DFT results

Task: estimate the r²SCAN result for Ba2YHfO6 in Fm-3m, #225.
Answer: field gradient Vzz (Ba) 0.00 ×10²¹ V/m², field gradient Vzz (Y) 0.00 ×10²¹ V/m², field gradient Vzz (Hf) 0.00 ×10²¹ V/m², field gradient Vzz (O) -3.92 ×10²¹ V/m², field gradient's asymmetry (O) 0.00 and quadrupole coupling size (O) 2.43 MHz

Q: What does r²SCAN give for Ca3Rh2Pd2As4 in P-3m1, #164?
A: The field gradient Vzz (Rh) is 1.47 ×10²¹ V/m² and the field gradient's asymmetry (Rh) is 0.00.

Task: estimate the r2SCAN+U result for MgFe2(PO4)2 in C2/c, #15.
Answer: field gradient Vzz (Mg) 0.87 ×10²¹ V/m², field gradient's asymmetry (Mg) 0.46, quadrupole coupling size (Mg) 4.17 MHz and highest NQR line (Mg) 1.20 MHz

Task: estimate the r2SCAN+rVV10 result for SbPO4 in Pnma.
Answer: field gradient Vzz (Sb) -30.8 ×10²¹ V/m², field gradient's asymmetry (Sb) 0.06, quadrupole coupling size (Sb) 404 MHz, highest NQR line (Sb) 121 MHz, field gradient Vzz (P) -1.51 ×10²¹ V/m² and field gradient's asymmetry (P) 0.78

Task: estimate the r²SCAN result for bismuth oxysulphide in I4/mmm, #139.
Answer: field gradient Vzz (Bi) -16.6 ×10²¹ V/m², field gradient's asymmetry (Bi) 0.00, quadrupole coupling size (Bi) 169 MHz, highest NQR line (Bi) 28.1 MHz, field gradient Vzz (O) 0.69 ×10²¹ V/m² and field gradient's asymmetry (O) 0.00

Q: What does r2SCAN+rVV10 give for LiAgPbI4 in Imma, #74?
A: The field gradient Vzz (Pb) is -4.58 ×10²¹ V/m² and the field gradient's asymmetry (Pb) is 0.13.

Q: What does r2SCAN+U give for Lu3Ni5O12 in Ia-3d?
A: The field gradient Vzz (Lu) is 15.0 ×10²¹ V/m², the field gradient's asymmetry (Lu) is 0.33, the quadrupole coupling size (Lu) is 1268 MHz, the highest NQR line (Lu) is 269 MHz, the field gradient Vzz (O) is 8.79 ×10²¹ V/m² and the field gradient's asymmetry (O) is 0.63.

Q: What does r²SCAN give for CaCoB4 in Pbam?
A: The field gradient Vzz (Ca) is -0.67 ×10²¹ V/m², the field gradient's asymmetry (Ca) is 0.74, the quadrupole coupling size (Ca) is 0.659 MHz, the highest NQR line (Ca) is 0.133 MHz, the field gradient Vzz (Co) is 9.02 ×10²¹ V/m² and the field gradient's asymmetry (Co) is 0.12.

Q: What does r2SCAN+rVV10 give for Sr4PI5 in C2/m, #12?
A: The field gradient Vzz (P) is -0.38 ×10²¹ V/m² and the field gradient's asymmetry (P) is 0.27.

Task: estimate the r2SCAN+U result for Fr2KVF6 in R-3m, #166.
Answer: field gradient Vzz (V) 8.46 ×10²¹ V/m², field gradient's asymmetry (V) 0.00, quadrupole coupling size (V) 10.6 MHz, highest NQR line (V) 2.28 MHz, field gradient Vzz (F) 5.56 ×10²¹ V/m² and field gradient's asymmetry (F) 0.35

Task: estimate the r²SCAN result for YNi2B in P6222, #180.
Answer: field gradient Vzz (Y) 3.45 ×10²¹ V/m², field gradient's asymmetry (Y) 0.41, field gradient Vzz (Ni) 1.71 ×10²¹ V/m², field gradient's asymmetry (Ni) 0.61, quadrupole coupling size (Ni) 6.68 MHz and highest NQR line (Ni) 3.54 MHz

Task: estimate the r²SCAN result for Mn4Co8GaSi3 in R-3m.
Answer: field gradient Vzz (Ga) 0.70 ×10²¹ V/m², field gradient's asymmetry (Ga) 0.00, quadrupole coupling size (Ga) 2.90 MHz and highest NQR line (Ga) 1.45 MHz

Q: What does r²SCAN give for AgIrF5 in C2/c, #15?
A: The field gradient Vzz (Ag) is -3.23 ×10²¹ V/m².

Q: What does r²SCAN give for AgGe13Si17P in Pm, #6?
A: The field gradient Vzz (Ag) is 21.6 ×10²¹ V/m², the field gradient's asymmetry (Ag) is 0.21, the field gradient Vzz (P) is 4.72 ×10²¹ V/m² and the field gradient's asymmetry (P) is 0.31.

Q: What does r2SCAN+U give for RbKUF6 in P-31c, #163?
A: The field gradient Vzz (Rb) is 3.31 ×10²¹ V/m², the field gradient's asymmetry (Rb) is 0.09, the quadrupole coupling size (Rb) is 10.7 MHz, the highest NQR line (Rb) is 5.36 MHz, the field gradient Vzz (K) is 1.69 ×10²¹ V/m² and the field gradient's asymmetry (K) is 0.17.

Q: What does r2SCAN+U give for CdCoFeF6 in P42nm?
A: The field gradient Vzz (Cd) is 6.37 ×10²¹ V/m², the field gradient's asymmetry (Cd) is 0.39, the field gradient Vzz (Co) is -9.45 ×10²¹ V/m², the field gradient's asymmetry (Co) is 0.07, the quadrupole coupling size (Co) is 96.0 MHz and the highest NQR line (Co) is 20.6 MHz.

Q: What does r²SCAN give for CaYIr in C2/m?
A: The field gradient Vzz (Ca) is 1.86 ×10²¹ V/m², the field gradient's asymmetry (Ca) is 0.93, the quadrupole coupling size (Ca) is 1.83 MHz, the highest NQR line (Ca) is 0.357 MHz, the field gradient Vzz (Y) is 4.68 ×10²¹ V/m² and the field gradient's asymmetry (Y) is 0.04.

Q: What does r²SCAN give for SrCaInN in Cmcm?
A: The field gradient Vzz (Sr) is 9.14 ×10²¹ V/m², the field gradient's asymmetry (Sr) is 0.10, the quadrupole coupling size (Sr) is 67.4 MHz, the highest NQR line (Sr) is 11.2 MHz, the field gradient Vzz (Ca) is -3.79 ×10²¹ V/m² and the field gradient's asymmetry (Ca) is 0.47.

Q: What does r²SCAN give for YSc5P6 in C2/m?
A: The field gradient Vzz (Y) is 0.06 ×10²¹ V/m² and the field gradient's asymmetry (Y) is 0.63.

Task: estimate the r²SCAN result for MgMoRh6 in P4/mmm, #123.
Answer: field gradient Vzz (Mg) 0.44 ×10²¹ V/m², field gradient's asymmetry (Mg) 0.00, quadrupole coupling size (Mg) 2.11 MHz, highest NQR line (Mg) 0.632 MHz, field gradient Vzz (Mo) -0.28 ×10²¹ V/m² and field gradient's asymmetry (Mo) 0.00

Task: estimate the r2SCAN+rVV10 result for Ba2MnAs2 in Ibam, #72.
Answer: field gradient Vzz (Ba) -4.42 ×10²¹ V/m², field gradient's asymmetry (Ba) 0.04, quadrupole coupling size (Ba) 25.2 MHz, highest NQR line (Ba) 12.6 MHz, field gradient Vzz (Mn) -0.88 ×10²¹ V/m² and field gradient's asymmetry (Mn) 0.23

Q: What does r2SCAN+rVV10 give for SnN2F4 in P-1, #2?
A: The field gradient Vzz (Sn) is -25.2 ×10²¹ V/m², the field gradient's asymmetry (Sn) is 0.77, the field gradient Vzz (N) is -11.5 ×10²¹ V/m², the field gradient's asymmetry (N) is 0.00, the quadrupole coupling size (N) is 5.66 MHz and the highest NQR line (N) is 4.25 MHz.

Q: What does r2SCAN+U give for KCo(SO4)2 in C2/m, #12?
A: The field gradient Vzz (K) is -1.92 ×10²¹ V/m², the field gradient's asymmetry (K) is 0.18, the quadrupole coupling size (K) is 2.79 MHz, the highest NQR line (K) is 1.40 MHz, the field gradient Vzz (Co) is -18.5 ×10²¹ V/m² and the field gradient's asymmetry (Co) is 0.65.

Task: estimate the r²SCAN result for Y2Cu2Ga3 in Cmcm, #63.
Answer: field gradient Vzz (Cu) -2.78 ×10²¹ V/m², field gradient's asymmetry (Cu) 0.13, quadrupole coupling size (Cu) 14.8 MHz and highest NQR line (Cu) 7.43 MHz